DFT results

SnGeSe2 [Cm]
functional: DFT-PBEsol
cell volume V: 197.8 Å³
number of formula units Z: 2

Hf3Zr2C2 [P3m1]
functional: DFT-r2SCAN
unit cell volume: 364.6 Å³
number of atoms in the cell: 21
volume per atom: 17.36 Å³

Hf6TiMnPd4 [I4mm]
functional: DFT-PBEsol
remark: not the ground state
conventional cell volume (24 atoms): 426.0 Å³

Ni2InSn3 [Fmm2]
functional: DFT-r2SCAN
unit cell volume: 445.0 Å³
number of atoms in the cell: 24

Sc2TaB2 [C2/c]
functional: DFT-HSE06
conventional cell volume: 326.1 Å³
number of formula units Z: 4
volume per atom: 16.31 Å³

BaTiGe [P4/nmm]
functional: SevenNet-l3i5 (machine-learned potential)
unit cell volume: 186.2 Å³
number of atoms in the cell: 6

Ta2MoWS8 [Pmm2]
functional: HSE06+D3(BJ)
unit cell volume (12 atoms): 210.0 Å³
volume per atom: 17.50 Å³

ZrAgZnC2 [I-4m2]
functional: DFT-PBE
unit cell volume: 191.5 Å³
number of atoms in the cell: 10

In7Pb5 [Pmm2]
functional: PET-MAD-S 1.6 (machine-learned potential)
cell volume V (Z = 1): 340.4 Å³

Sr2ZrTiO6 [I4/m]
functional: MACE-MPA-0 (machine-learned potential)
unit cell volume: 266.3 Å³
number of formula units Z: 2

zinc-blende LiBr
functional: PBE+D3(BJ)
unit cell volume (8 atoms): 196.1 Å³
volume per atom: 24.51 Å³

LiBeP [F-43m]
functional: PET-OMAD-S (machine-learned potential)
volume of the conventional unit cell: 151.8 Å³
number of formula units Z: 4